DFT results

Rh7Co [I4/mmm, no. 139] by DFT (PBEsol) => cell volume 211.0 Å³, number of atoms in the cell 16
Hf3V2CN4 [P3m1, no. 156] by DFT (PBEsol) => cell volume 105.6 Å³, number of atoms in the cell 10, volume per atom 10.56 Å³